First-principles data

C4H20Cl6Ir2O6 (P-1) by HSE06+D3 -> unit cell volume 421.3 Å³, number of atoms in the cell 38
Ca2 Ge3 Ni4 (Cmce) by r2SCAN -> unit-cell volume 555.5 Å³, number of formula units Z 4
Pd1 Pt1 Si1 (Pnma) by r2SCAN -> volume of the conventional unit cell 174.1 Å³, number of atoms in the cell 12
B3 Cd4 Gd1 O10 (Cm) by vdW-DF2 -> unit-cell volume 468.7 Å³, number of formula units Z 2
Rb4Ta3SbO12 (C2) by r2SCAN -> unit cell volume (Z = 2) 666.8 Å³, volume per atom 16.67 Å³
Mg1 O3 Zn2 (I-4m2) by r2SCAN -> cell volume V 142.0 Å³, number of atoms in the cell 12
SrBeAsH (P3m1) by HSE06 -> unit cell volume (4 atoms) 64.93 Å³, volume per atom 16.23 Å³
BaN₂ (barium pernitride) (P4₂/mnm) by r2SCAN+D3 -> volume of the unit cell 118.0 Å³, number of formula units Z 2